La2RuPtSi6 (space group Amm2)
functional: PBEsol+DMFT
electronic specific-heat coefficient γ: 6.88 mJ/(mol K²)